DFT results

1. Al2 B3 N5 (space group Imm2): DFT-r2SCAN softest optical mode frequency at q = 0 (negative if unstable) 255.4 cm⁻¹, average linear thermal expansion coefficient at 300 K 2.724 ×10⁻⁶ K⁻¹, Gruneisen gamma at 300 K 0.926, isobaric heat capacity C_p at T = 300 K 118.0 J/(mol K), 298.15 K entropy 66.07 J/(mol K)
2. C1 Hf1 N3 Ti3 (space group Pm-3m): PBEsol+DMFT electronic specific-heat coefficient γ 7.488 mJ/(mol K²)
3. Al6 Ca2 La1 (space group P6/mmm): DFT-r2SCAN energy above hull (E_hull) 78 meV per atom, atomization energy per atom 3.64 eV atom⁻¹, density of states at the Fermi level 0.46 per eV per atom, bare electronic specific heat coefficient γ 9.72 mJ/(mol K²), crystal density 2.99 g/cc
4. Be1 S5 Zn4 (space group I-4m2): DFT-r2SCAN C_V,m at 50 K 48 J/(mol K), C_V,m at 100 K 112 J/(mol K), C_V,m at 200 K 189 J/(mol K), C_V,m at 298 K 218 J/(mol K), C_V,m at 600 K 241 J/(mol K), C_V,m at 1000 K 246 J/(mol K)
5. Ni1 Np1 Os1 U1 (space group F-43m): DFT-r2SCAN energy above hull (E_hull) 0.0 meV per atom, atomization energy per atom 5.93 eV atom⁻¹, density of states at the Fermi level 0.66 per eV per atom, bare electronic specific heat coefficient γ 6.28 mJ/(mol K²), crystal density 18.64 g/cc, SOC-corrected formation energy -0.287 eV atom⁻¹
6. Au3 Ge1 (space group I4/mmm): DFT-r2SCAN energy above hull (E_hull) 137 meV per atom, atomization energy per atom 3.40 eV atom⁻¹, density of states at the Fermi level 0.25 per eV per atom, bare electronic specific heat coefficient γ 2.32 mJ/(mol K²), crystal density 15.55 g/cc, SOC-corrected formation energy 0.140 eV atom⁻¹
7. Ti2GaN MAX phase: PBEsol+DMFT electronic specific-heat coefficient γ 4.912 mJ/(mol K²)
8. Ge2 Ni1 Pt3 (space group Ibam): DFT-r2SCAN energy above hull (E_hull) 64 meV per atom, atomization energy per atom 5.24 eV atom⁻¹, density of states at the Fermi level 0.19 per eV per atom, bare electronic specific heat coefficient γ 2.70 mJ/(mol K²), crystal density 14.77 g/cc, SOC-corrected formation energy -0.298 eV atom⁻¹
9. Mg6 Nb2 Pb3 Ti1 (space group C2/m): PBEsol+DMFT electronic specific-heat coefficient γ 33.61 mJ/(mol K²)
10. Ti2ZnN (space group P63/mmc): DFT-r2SCAN phonon entropy S_ph(50 K) 6.4 J/(mol K), phonon entropy S_ph(100 K) 24.0 J/(mol K), phonon entropy S_ph(200 K) 60.8 J/(mol K), phonon entropy S_ph(298 K) 90.4 J/(mol K), phonon entropy S_ph(600 K) 152.4 J/(mol K), phonon entropy S_ph(1000 K) 201.6 J/(mol K)
11. LaAg4Zn2 (space group I4/mmm): DFT-r2SCAN energy above hull (E_hull) 27 meV per atom, atomization energy per atom 2.82 eV atom⁻¹, density of states at the Fermi level 0.47 per eV per atom, bare electronic specific heat coefficient γ 7.77 mJ/(mol K²), crystal density 8.73 g/cc
12. Ag2 Co1 Ni2 Rh1 (space group P1): PBEsol+DMFT electronic specific-heat coefficient γ 108.60 mJ/(mol K²)